crystal; symmetry; theory; unit-cell volume (Z = 1) [Å³]
PtAl4Si; P4/mmm; rev-vdW-DF2; 105.5